Calculated properties

Formula & Space group & System & Method & Result \\
\hline
CuMgMn$_3$O$_8$ & C2/m, No. 12 & - & r2SCAN+U & electron effective mass for density of states calculations 1.4 m₀; conduction band effective density of states N$_c$ at 300 K 4.4e+19 cm⁻³; energy distance to the next-lowest conduction band with the same spin orientation 0.49 eV; absolute energy difference between the majority- and minority-spin conduction band edges 1.59 eV; hole effective mass 1.9 m₀; hole DOS effective mass 1.6 m₀ \\
BiBO$_3$ & P2$_1$/c, No. 14 & T/K = 300 & DFT (r2SCAN) & κ$_L$ 2.1 W m-1 K-1; lattice thermal conductivity without isotope scattering 2.1 W m-1 K-1; lattice thermal conductivity at a grain size of 100 nm 1.7 W m-1 K-1; thermal diffusivity α (lattice only) 0.97 mm²/s; isochoric volumetric heat capacity 2.13 MJ/(m³ K); anharmonic linewidth/frequency (heat-capacity-weighted, %) 3.4 \\